First-principles data

barium hexafluoronickelate(IV) (BaNiF6) (space group R-3m, No. 166); DFT (LDA); cell volume V (hexagonal axes) 299.2 Å³; number of formula units Z 3
t-zirconia; SevenNet-0 (machine-learned potential); cell volume V 70.51 Å³; number of atoms in the cell 6